* Ir5In2Sn5 [I4mm]: r2SCAN volume 20 Å³/atom
* Be2SnSiP4 [I-4], holes: HSE06 + SOC highest power factor over relaxation time (with a coefficient of at least 100 microvolt per K, 300 K) 8.7 ×10¹⁰ W/(m K² s), highest power factor over relaxation time (with a coefficient of at least 100 microvolt per K, 600 K) 35 ×10¹⁰ W/(m K² s)